Simulation summary

SnSi₂S₆ [No. 15] was studied in r2SCAN shifted to the HSE06 gap, where its onset of direct absorption at 1 per μm equals 2.97 eV, its calculated onset above band gap equals 0.24 eV, its onset of direct absorption at 10 per μm equals 3.25 eV, its direct absorption at 589 nm equals 0.00 per μm and its efficiency of an ideal solar cell 0.5 μm thick by direct absorption equals 4.5 %.

Within r2SCAN+rVV10, 1L-WSe₂/Ti₂CCl₂ is found to have a unrelaxed work of separation of 0.284 J/m², a spacing of 3.371 Å, a work function of the contact of 4.620 eV and a change of vacuum level on adding the sheet of 0.094 eV.

Sr5InAl5 [P-6m2] was studied in r2SCAN, where its wavelength (dip in reflectance) equals 390 nm and its reflectance (dip in reflectance) equals 47 %.

Ca₅Pt [No. 62] was studied in r2SCAN, where its resistivity times mean free path along worst axis equals 32.4 ×10⁻¹⁶ Ω m².

orthorhombic indium monosulfide (010) on orthorhombic tin monosulfide (100) was studied in r2SCAN+rVV10, where its work of separation equals 0.599 J/m², its shortest distance across equals 2.55 Å and its interface dipole equals 2.36 eV.

Ag₃FeV₂O₈ [No. 15] (calculated at 300 K) was studied in r2SCAN+U, where its frequency below which heat is carried (50%) equals 61 cm-1 and its frequency below which heat is carried (90%) equals 366 cm-1.

AgAl6 [R-3] was studied in r2SCAN, where its states at the Fermi level per eV per atom of its element (Ag 4d) equals 0.090 and its states at the Fermi level per eV per atom of its element (Al 3p) equals 0.24.

Within LAK, Ni₆AuAg₃Sn₂ [No. 156] (remark: doubtful: it includes the strain energy of another functional's geometry) is found to have a formation energy of 0.19 eV/atom.

Within MACE-MPA-0 (machine-learned potential), BaAgAu₂Zn [No. 119] is found to have a lowest optical phonon at the zone centre (negative if imaginary) of 39.14 cm⁻¹.

Within r2SCAN shifted to the HSE06 gap, Li6Zr2O7 [C2/c] is found to have a refractive index at long wavelengths of 1.83, an electronic permittivity of 3.34, a refractive index at 589 nm of 1.86, a birefringence at long wavelengths of 0.024, a birefringence at 589 nm of 0.025 and a Abbe number of 42.

P4mm PbTiO3(100) on P63/m Sr3GaN3(10-11) was studied in r2SCAN+rVV10 with HSE06 band edges, where its valence offset (film less substrate) equals -0.825 eV and its conduction offset (film less substrate) equals 0.612 eV.

CsRbPtH₂ [No. 160] was studied in r2SCAN+rVV10, where its electrons per atom (filled shells, H 1s) equals 1.4 and its band centre from the valence band top (filled shells, H 1s) equals -2.41 eV.

Hg₃BeSe₄ [No. 121] was studied in r2SCAN+rVV10, where its calculated band gap equals 0.30 eV.

Within r2SCAN, Sc₃CoRu₂Sn₃ [No. 189] is found to have a mean field temperature of 305 K, a Curie Weiss temperature of 305 K and a magnon bandwidth of 280 meV.

LaAg₂Al₄ [No. 65] was studied in r2SCAN, where its mean Bader charge (La) equals 1.52 e, its mean Bader charge (Ag) equals -1.70 e and its mean Bader charge (Al) equals 0.47 e.

CaMgAsO₄F [No. 15] (at 4 gigapascals) was studied in PBEsol (remark: without LO-TO splitting), where its highest zone-center phonon frequency equals 856 cm-1.